Calculated properties

When a Sn substitutional on In complexed with a C substitutional on O in bixbyite indium oxide in Ia-3 is calculated with HSE06 (remark: C_O–Sn_In(+5) may not be converged), the metastable (6+/5+) charge transition level above the VBM is 0.30 eV, the metastable (6+/5+) charge transition level below the CBM is 2.30 eV, the metastable (5+/4+) charge transition level above the VBM is 2.58 eV and the metastable (5+/4+) charge transition level below the CBM is 0.02 eV.

We ran G0W0+BSE on BeCN2 in I-4m2 and found that its lowest direct exciton binding energy is 1.240 eV and its RI at 589 nm (incl. excitons) is 1.888.